When the potassium gadolinium copper selenide KGd2CuSe4 (space group Cmcm) is calculated with r2SCAN+rVV10, the field gradient Vzz (K) is 0.66 ×10²¹ V/m², the field gradient's asymmetry (K) is 0.04, the quadrupole coupling size (K) is 0.957 MHz, the highest NQR line (K) is 0.479 MHz, the field gradient Vzz (Gd) is 1.40 ×10²¹ V/m² and the field gradient's asymmetry (Gd) is 0.19.
When LaPt6Ge3Si (space group P-6m2) is calculated with r2SCAN, the reflectance (450 nm) is 47 %, the reflectance (550 nm) is 45 %, the reflectance (633 nm) is 49 % and the reflectance (650 nm) is 49 %.
When the strontium calcium neptunium nitride SrCa2NpN4 (space group Imma) is calculated with r2SCAN, the hole mass (along c) is 0.64 m_e, the hole mass (along b) is 1.2 m_e and the hole mass (along a) is 1.4 m_e.
We ran r2SCAN on intermetallic MnNi2Pt8 (space group C2/m) and found that its field gradient Vzz (Mn) is 0.78 ×10²¹ V/m², its field gradient's asymmetry (Mn) is 0.56, its quadrupole coupling size (Mn) is 6.21 MHz, its highest NQR line (Mn) is 1.77 MHz and its field gradient Vzz (Ni) is 4.36 ×10²¹ V/m².
We ran r2SCAN on Y2PdCuGa4 (space group Amm2) and found that its field gradient Vzz (Pd) is -4.01 ×10²¹ V/m², its field gradient's asymmetry (Pd) is 0.86, its quadrupole coupling size (Pd) is 64.0 MHz, its highest NQR line (Pd) is 17.3 MHz, its field gradient Vzz (Cu) is 1.48 ×10²¹ V/m² and its field gradient's asymmetry (Cu) is 0.06.
We ran r2SCAN on intermetallic Ba3Al2 (space group Cmmm) and found that its log moment slope with log volume is 0.74 and its hydrostatic bulk modulus is 17.6 GPa.
We ran r2SCAN on intermetallic Nb5Ru6In (space group P2/m) and found that its electrons per atom (filled shells, Nb 4d) is 4.0, its band centre from the Fermi level (filled shells, Nb 4d) is -3.31 eV, its electrons per atom (filled shells, Ru 4d) is 7.3, its band centre from the Fermi level (filled shells, Ru 4d) is -3.12 eV, its electrons per atom (filled shells, In 5s) is 1.0 and its band centre from the Fermi level (filled shells, In 5s) is -7.24 eV.
We ran r2SCAN+U on CrTaO4 (space group I41md) and found that its highest vibration at Γ, without the longitudinal shift is 858 cm⁻¹, its share of the strongest infrared line in the strength of all is 20 %, its strength of the strongest infrared line is 1558 km/mol per formula unit and its strength per volume of all the infrared lines is 119.81 km/mol per Å³.